Within r²SCAN, Cu7Cs2Se6 in R32, no. 155 is found to have a unit cell volume (hexagonal axes) of 987.3 Å³ and a number of formula units Z of 3. chalcopyrite MgGeAs2 was studied in GGA-PBEsol, where its unit cell volume equals 394.9 Å³, its number of atoms in the cell equals 16 and its volume per atom equals 24.68 Å³.